Q: What does r²SCAN with spin–orbit coupling give for electrons in ZnInAsSe (space group R3m) (remark: The undoped crystal's own electrons and holes change the coefficient by 10 μV/K or more up to 10¹⁸ per cm³ at 900 K, and the second set's often at heavier doping and lower temperature too. Those values hang on the gap, and on giving electrons and holes the same relaxation time. r2SCAN usually makes a gap too narrow. HSE06 gives these bands a gap of 0.90 eV)?
A: The highest power factor over relaxation time (300 K) is 0.99 ×10¹⁰ W/(m K² s), the highest power factor over relaxation time (600 K) is 2.7 ×10¹⁰ W/(m K² s) and the highest power factor over relaxation time (900 K) is 5.1 ×10¹⁰ W/(m K² s).

Task: estimate the r2SCAN result for Mn2Pd8As (space group P4/mmm, no. 123).
Answer: net moment 0.0 μB/atom

Q: What does r2SCAN give for LaPt3P (space group I4mm, no. 107)?
A: The electrons per atom (filled shells, P 3p) is 3.5 and the band centre from the Fermi level (filled shells, P 3p) is -5.59 eV.

Q: What does r²SCAN+rVV10 give for C14H24Cl12MnN8Nb6 (space group Fm-3m, no. 225)?
A: The volume is 14 Å³/atom.